cubic LaCoO3 (Pm-3m) / r²SCAN (remark: the crystal is unstable) / energy release (−ΔE) on reactive uptake of O₂ 1.44 eV per molecule